Calculated properties

crystal  symmetry  method  result
orthorhombic MnRhPt2  Cmmm  r2SCAN  free-carrier plasma frequency 5.34 eV; square root of the mean-square Fermi velocity 4.96 ×10⁵ m/s; electrical resistivity times electron MFP 9.19 ×10⁻¹⁶ Ω m²; ωp,min 4.10 eV; maximum plasma energy ħω_p 6.17 eV; ρλ product along the best axis 7.65 ×10⁻¹⁶ Ω m²
monoclinic Co2Rh4Ir5  C2/m  r2SCAN  free-carrier plasma frequency 4.49 eV; square root of the mean-square Fermi velocity 3.14 ×10⁵ m/s; electrical resistivity times electron MFP 8.65 ×10⁻¹⁶ Ω m²; ωp,min 2.88 eV; maximum plasma energy ħω_p 6.43 eV; ρλ product along the best axis 4.73 ×10⁻¹⁶ Ω m²
tetragonal NbFeSn2  I4mm  r2SCAN  free-carrier plasma frequency 2.17 eV; square root of the mean-square Fermi velocity 2.47 ×10⁵ m/s; electrical resistivity times electron MFP 29.8 ×10⁻¹⁶ Ω m²; ωp,min 1.15 eV; maximum plasma energy ħω_p 2.53 eV; ρλ product along the best axis 23.1 ×10⁻¹⁶ Ω m²
hexagonal CaAl5  P6/mmm  r2SCAN  free-carrier plasma frequency 6.59 eV; square root of the mean-square Fermi velocity 9.40 ×10⁵ m/s; electrical resistivity times electron MFP 11.3 ×10⁻¹⁶ Ω m²; ωp,min 6.03 eV; maximum plasma energy ħω_p 7.59 eV; ρλ product along the best axis 8.82 ×10⁻¹⁶ Ω m²
monoclinic La6N2Se3S  C2/m  r2SCAN  free-carrier plasma frequency 2.93 eV; square root of the mean-square Fermi velocity 4.42 ×10⁵ m/s; electrical resistivity times electron MFP 26.3 ×10⁻¹⁶ Ω m²; ωp,min 2.18 eV; maximum plasma energy ħω_p 3.28 eV; ρλ product along the best axis 21.2 ×10⁻¹⁶ Ω m²
tetragonal Y2AgAu4Al3  P-4m2  r2SCAN  free-carrier plasma frequency 5.19 eV; square root of the mean-square Fermi velocity 6.12 ×10⁵ m/s; electrical resistivity times electron MFP 11.7 ×10⁻¹⁶ Ω m²; ωp,min 3.58 eV; maximum plasma energy ħω_p 5.83 eV; ρλ product along the best axis 9.26 ×10⁻¹⁶ Ω m²
orthorhombic ordered Mg0.5Zn0.5  Cmcm  r2SCAN  free-carrier plasma frequency 7.41 eV; square root of the mean-square Fermi velocity 11.6 ×10⁵ m/s; electrical resistivity times electron MFP 10.8 ×10⁻¹⁶ Ω m²; ωp,min 6.20 eV; maximum plasma energy ħω_p 7.96 eV; ρλ product along the best axis 9.28 ×10⁻¹⁶ Ω m²
orthorhombic Nb14RhZn  Cmmm  r2SCAN  free-carrier plasma frequency 4.79 eV; square root of the mean-square Fermi velocity 4.28 ×10⁵ m/s; electrical resistivity times electron MFP 9.83 ×10⁻¹⁶ Ω m²; ωp,min 4.10 eV; maximum plasma energy ħω_p 5.83 eV; ρλ product along the best axis 6.73 ×10⁻¹⁶ Ω m²
tetragonal CrMnIr2  P4/mmm  r2SCAN  free-carrier plasma frequency 5.43 eV; square root of the mean-square Fermi velocity 4.48 ×10⁵ m/s; electrical resistivity times electron MFP 8.44 ×10⁻¹⁶ Ω m²; ωp,min 4.86 eV; maximum plasma energy ħω_p 5.69 eV; ρλ product along the best axis 7.92 ×10⁻¹⁶ Ω m²
Pd5CuGa6  Cmmm  r2SCAN  free-carrier plasma frequency 6.28 eV; square root of the mean-square Fermi velocity 9.01 ×10⁵ m/s; electrical resistivity times electron MFP 11.6 ×10⁻¹⁶ Ω m²; ωp,min 5.76 eV; maximum plasma energy ħω_p 6.53 eV; ρλ product along the best axis 10.9 ×10⁻¹⁶ Ω m²
tetragonal SrPdAgSi2  I-4m2  r2SCAN  free-carrier plasma frequency 5.32 eV; square root of the mean-square Fermi velocity 7.19 ×10⁵ m/s; electrical resistivity times electron MFP 13.0 ×10⁻¹⁶ Ω m²; ωp,min 4.86 eV; maximum plasma energy ħω_p 6.13 eV; ρλ product along the best axis 10.1 ×10⁻¹⁶ Ω m²
SrAgAuIn  R3m  r2SCAN  free-carrier plasma frequency 5.83 eV; square root of the mean-square Fermi velocity 8.73 ×10⁵ m/s; electrical resistivity times electron MFP 13.4 ×10⁻¹⁶ Ω m²; ωp,min 4.12 eV; maximum plasma energy ħω_p 6.52 eV; ρλ product along the best axis 11.3 ×10⁻¹⁶ Ω m²
CaY2Zn9  R-3m  r2SCAN  free-carrier plasma frequency 4.84 eV; square root of the mean-square Fermi velocity 5.63 ×10⁵ m/s; electrical resistivity times electron MFP 12.9 ×10⁻¹⁶ Ω m²; ωp,min 4.44 eV; maximum plasma energy ħω_p 5.03 eV; ρλ product along the best axis 11.9 ×10⁻¹⁶ Ω m²
cubic NbNi4Au  F-43m  r2SCAN  free-carrier plasma frequency 2.26 eV; square root of the mean-square Fermi velocity 2.14 ×10⁵ m/s; electrical resistivity times electron MFP 22.7 ×10⁻¹⁶ Ω m²
HfZr2Ni3PdAs4  Pm  r2SCAN  free-carrier plasma frequency 1.01 eV; square root of the mean-square Fermi velocity 2.36 ×10⁵ m/s; electrical resistivity times electron MFP 122 ×10⁻¹⁶ Ω m²; ωp,min 0.80 eV; maximum plasma energy ħω_p 1.19 eV; ρλ product along the best axis 89.5 ×10⁻¹⁶ Ω m²
orthorhombic In2Sn3Bi2  Pnnm  r2SCAN+rVV10  free-carrier plasma frequency 5.16 eV; square root of the mean-square Fermi velocity 7.83 ×10⁵ m/s; electrical resistivity times electron MFP 15.9 ×10⁻¹⁶ Ω m²; ωp,min 4.03 eV; maximum plasma energy ħω_p 6.39 eV; ρλ product along the best axis 11.2 ×10⁻¹⁶ Ω m²
monoclinic Ca3Rh2Ga4  C2/m  r2SCAN  free-carrier plasma frequency 3.11 eV; square root of the mean-square Fermi velocity 4.04 ×10⁵ m/s; electrical resistivity times electron MFP 22.0 ×10⁻¹⁶ Ω m²; ωp,min 2.28 eV; maximum plasma energy ħω_p 3.73 eV; ρλ product along the best axis 16.9 ×10⁻¹⁶ Ω m²
tetragonal V2Al5  P4/mbm  r2SCAN  free-carrier plasma frequency 1.73 eV; square root of the mean-square Fermi velocity 2.42 ×10⁵ m/s; electrical resistivity times electron MFP 44.2 ×10⁻¹⁶ Ω m²; ωp,min 1.26 eV; maximum plasma energy ħω_p 1.92 eV; ρλ product along the best axis 37.7 ×10⁻¹⁶ Ω m²
orthorhombic Ra2HgF8  Immm  r2SCAN  free-carrier plasma frequency 0.93 eV; square root of the mean-square Fermi velocity 0.82 ×10⁵ m/s; electrical resistivity times electron MFP 71.9 ×10⁻¹⁶ Ω m²; ωp,min 0.12 eV; maximum plasma energy ħω_p 1.59 eV; ρλ product along the best axis 28.4 ×10⁻¹⁶ Ω m²
orthorhombic Nb2PdPt  Cmmm  r2SCAN  free-carrier plasma frequency 6.23 eV; square root of the mean-square Fermi velocity 5.91 ×10⁵ m/s; electrical resistivity times electron MFP 8.01 ×10⁻¹⁶ Ω m²; ωp,min 6.08 eV; maximum plasma energy ħω_p 6.34 eV; ρλ product along the best axis 7.95 ×10⁻¹⁶ Ω m²
NbFeP2  Pnma  r2SCAN  free-carrier plasma frequency 2.53 eV; square root of the mean-square Fermi velocity 2.72 ×10⁵ m/s; electrical resistivity times electron MFP 23.8 ×10⁻¹⁶ Ω m²; ωp,min 2.12 eV; maximum plasma energy ħω_p 2.74 eV; ρλ product along the best axis 18.8 ×10⁻¹⁶ Ω m²
hexagonal Cu6AuSi  P-6m2  r2SCAN  free-carrier plasma frequency 5.92 eV; square root of the mean-square Fermi velocity 7.56 ×10⁵ m/s; electrical resistivity times electron MFP 11.6 ×10⁻¹⁶ Ω m²; ωp,min 5.28 eV; maximum plasma energy ħω_p 7.02 eV; ρλ product along the best axis 8.15 ×10⁻¹⁶ Ω m²
rhombohedral CaHf2Ni9  R-3m  r2SCAN  free-carrier plasma frequency 2.72 eV; square root of the mean-square Fermi velocity 2.23 ×10⁵ m/s; electrical resistivity times electron MFP 17.1 ×10⁻¹⁶ Ω m²; ωp,min 2.36 eV; maximum plasma energy ħω_p 2.88 eV; ρλ product along the best axis 15.8 ×10⁻¹⁶ Ω m²
monoclinic ZrTiN  C2/m  r2SCAN  free-carrier plasma frequency 2.98 eV; square root of the mean-square Fermi velocity 2.73 ×10⁵ m/s; electrical resistivity times electron MFP 16.5 ×10⁻¹⁶ Ω m²; ωp,min 2.39 eV; maximum plasma energy ħω_p 3.40 eV; ρλ product along the best axis 12.9 ×10⁻¹⁶ Ω m²